Computed values

Within DFT-r2SCAN, BaSrCdP2 (space group No. 36) (same cell size and shape as BaSrZnP2) is found to have a lowest zone-centre optic mode frequency (negative when imaginary) of 71.43 cm⁻¹.